Computed values

TiCrB4 in No. 191 was studied in PBEsol+DMFT, where its coefficient of the T-linear term in the electronic heat capacity equals 10.632 mJ/(mol K²).
Within r²SCAN, Pb2As3O6Br in P21/m is found to have a vibrational entropy S_vib at T = 50 K of 62 J/(mol K), a vibrational entropy S_vib at T = 100 K of 144 J/(mol K), a vibrational entropy S_vib at T = 200 K of 269 J/(mol K), a vibrational entropy S_vib at T = 298 K of 360 J/(mol K), a vibrational entropy S_vib at T = 600 K of 547 J/(mol K) and a vibrational entropy S_vib at T = 1000 K of 695 J/(mol K).
ScTiAl6 in No. 187 was studied in r²SCAN, where its energy above the convex hull equals 80 meV/atom, its cohesive energy of the solid equals 4.16 eV per atom, its DOS at EF equals 0.37 per eV per atom, its band value of the electronic specific heat coefficient equals 6.96 mJ/(mol K²) and its ρ equals 3.24 g/cc.
Sr2Ga3 in No. 43 was studied in r²SCAN, where its energy above the convex hull equals 98 meV/atom, its cohesive energy of the solid equals 2.89 eV per atom, its DOS at EF equals 0.54 per eV per atom, its band value of the electronic specific heat coefficient equals 6.35 mJ/(mol K²) and its ρ equals 4.87 g/cc.
Within a learned potential, harmonic, on a structure that the potential relaxed and DFT didn't, Ag24Sb7PS32 in No. 8 is found to have an upper-to-lower edge frequency ratio of the lowest phonon band gap (machine-learning potential, 1 if no gap) of 1.08, a zero-point vibrational energy (ZPVE) from a machine-learning interatomic potential of 32.5 meV/atom and a S_vib (298 K, MLIP) of 2528 J/(mol K).
Sr2ZnBiP in No. 36 was studied in r²SCAN+rVV10, where its energy above the convex hull equals 35 meV/atom, its cohesive energy of the solid equals 3.29 eV per atom, its DOS at EF equals 0.006 per eV per atom, its band value of the electronic specific heat coefficient equals 0.070 mJ/(mol K²), its ρ equals 5.56 g/cc and its formation enthalpy with spin-orbit coupling equals -0.951 eV per atom.
Within r²SCAN, Y2Pd2Sn in No. 15 is found to have an energy above the convex hull of 23 meV/atom, a cohesive energy of the solid of 4.88 eV per atom, a DOS at EF of 0.40 per eV per atom, a band value of the electronic specific heat coefficient of 4.75 mJ/(mol K²), a ρ of 7.73 g/cc and a formation enthalpy with spin-orbit coupling of -0.938 eV per atom.
Within r²SCAN, PdAgGa4 in No. 70 is found to have an energy above the convex hull of 60 meV/atom, a cohesive energy of the solid of 3.23 eV per atom, a DOS at EF of 0.33 per eV per atom, a band value of the electronic specific heat coefficient of 4.62 mJ/(mol K²) and a ρ of 7.70 g/cc.
Within r²SCAN, quasi-harmonic to first order, at constant pressure, with the electrons' part, if any, La4Ti3O12 in No. 148 is found to have a r2SCAN-calculated heat capacity Cp at room temperature of 386 J/(mol K).
The (101) face of C11b Ti2Pd (5.9 Å thick film) was studied in PBEsol+DMFT, where its coefficient of the T-linear term in the electronic heat capacity equals 13.005 mJ/(mol K²).
Na3TlNp2Te6 in No. 12 was studied in r²SCAN+rVV10, where its energy above the convex hull equals 30 meV/atom, its cohesive energy of the solid equals 3.60 eV per atom, its DOS at EF equals 0.29 per eV per atom, its band value of the electronic specific heat coefficient equals 8.3 mJ/(mol K²), its ρ equals 6.41 g/cc and its formation enthalpy with spin-orbit coupling equals -1.028 eV per atom.
MgNiIrSn in No. 216 was studied in r²SCAN, where its energy above the convex hull equals 63 meV/atom, its cohesive energy of the solid equals 4.47 eV per atom, its DOS at EF equals 0.58 per eV per atom, its band value of the electronic specific heat coefficient equals 5.48 mJ/(mol K²), its ρ equals 10.76 g/cc and its formation enthalpy with spin-orbit coupling equals -0.266 eV per atom.
Within r²SCAN+U, YCoO3 in Pnma is found to have a heat capacity at constant volume (50 K) of 8.0 J/(mol K), a heat capacity at constant volume (100 K) of 30.5 J/(mol K), a heat capacity at constant volume (200 K) of 70.0 J/(mol K), a heat capacity at constant volume (298 K) of 92.5 J/(mol K), a heat capacity at constant volume (600 K) of 115.0 J/(mol K) and a heat capacity at constant volume (1000 K) of 121.0 J/(mol K).
Within r²SCAN+rVV10, LaZrSb2 in No. 166 is found to have an energy above the convex hull of 57 meV/atom, a cohesive energy of the solid of 5.07 eV per atom, a DOS at EF of 0.57 per eV per atom, a band value of the electronic specific heat coefficient of 5.36 mJ/(mol K²), a ρ of 6.76 g/cc and a formation enthalpy with spin-orbit coupling of -1.124 eV per atom.
Within PBEsol+DMFT at 600 K with a fixed double counting, Ti3Si in No. 121 (double counting: fixed, bands: pbesol, kelvin: 600) is found to have a percentage of magnetic-ion-derived states at the poorer edge of the DMFT gap Eg, reported as 0 if Eg is zero or set by a wide band of 0.00 % and an electronic heat capacity coefficient by DMFT of 15.6 mJ/(mol K²).
Lu4CoCl5 in C2/m was studied in r²SCAN+rVV10, where its energy above the convex hull equals 34 meV/atom, its cohesive energy of the solid equals 4.76 eV per atom, its DOS at EF equals 0.11 per eV per atom, its band value of the electronic specific heat coefficient equals 2.7 mJ/(mol K²) and its ρ equals 6.40 g/cc.
Within r²SCAN, LaY4Al2 in No. 166 is found to have an energy above the convex hull of 64 meV/atom, a cohesive energy of the solid of 4.17 eV per atom, a DOS at EF of 0.77 per eV per atom, a band value of the electronic specific heat coefficient of 12.74 mJ/(mol K²) and a ρ of 4.57 g/cc.
BaAgAu2Zn2 in P-3m1 was studied in r²SCAN, where its energy above the convex hull equals 21 meV/atom, its cohesive energy of the solid equals 2.89 eV per atom, its DOS at EF equals 0.29 per eV per atom, its band value of the electronic specific heat coefficient equals 4.08 mJ/(mol K²), its ρ equals 9.65 g/cc and its formation enthalpy with spin-orbit coupling equals -0.451 eV per atom.
CsKAu2Te2 in No. 164 was studied in r²SCAN+rVV10, where its energy above the convex hull equals 12 meV/atom, its cohesive energy of the solid equals 3.14 eV per atom, its DOS at EF equals 0.019 per eV per atom, its band value of the electronic specific heat coefficient equals 0.30 mJ/(mol K²), its ρ equals 6.89 g/cc and its formation enthalpy with spin-orbit coupling equals -0.735 eV per atom.
Within r²SCAN, Sr3HgIn in No. 63 is found to have an energy above the convex hull of 14 meV/atom, a cohesive energy of the solid of 2.12 eV per atom, a DOS at EF of 0.66 per eV per atom, a band value of the electronic specific heat coefficient of 7.85 mJ/(mol K²), a ρ of 5.17 g/cc and a formation enthalpy with spin-orbit coupling of -0.493 eV per atom.
Within r²SCAN, SrLa8Ir4 in No. 12 is found to have an energy above the convex hull of 5 meV/atom, a cohesive energy of the solid of 5.38 eV per atom, a DOS at EF of 0.81 per eV per atom, a band value of the electronic specific heat coefficient of 25.0 mJ/(mol K²), a ρ of 7.00 g/cc and a formation enthalpy with spin-orbit coupling of -0.601 eV per atom.
Within r²SCAN+rVV10, CdSe in No. 160 is found to have a vibrational entropy S_vib at T = 50 K of 17.4 J/(mol K), a vibrational entropy S_vib at T = 100 K of 38.2 J/(mol K), a vibrational entropy S_vib at T = 200 K of 67.4 J/(mol K), a vibrational entropy S_vib at T = 298 K of 86.4 J/(mol K), a vibrational entropy S_vib at T = 600 K of 120.6 J/(mol K) and a vibrational entropy S_vib at T = 1000 K of 145.8 J/(mol K). In the lab, CdSe (P63mc) shows a standard entropy of 80.3 J/(mol K) (298 K).
YAl2Si2 in No. 164 was studied in r²SCAN, where its vibrational entropy S_vib at T = 50 K equals 7.0 J/(mol K), its vibrational entropy S_vib at T = 100 K equals 32.0 J/(mol K), its vibrational entropy S_vib at T = 200 K equals 85.0 J/(mol K), its vibrational entropy S_vib at T = 298 K equals 126.0 J/(mol K), its vibrational entropy S_vib at T = 600 K equals 207.5 J/(mol K) and its vibrational entropy S_vib at T = 1000 K equals 270.0 J/(mol K).
Within r²SCAN, Nd3S4 in No. 220 is found to have an energy above the convex hull of 39 meV/atom, a DOS at EF of 0.69 per eV per atom, a band value of the electronic specific heat coefficient of 11.34 mJ/(mol K²) and a ρ of 5.88 g/cc. When Nd3S4 (I-43d) is measured, the density is 6.02 g/cm³ (x-ray).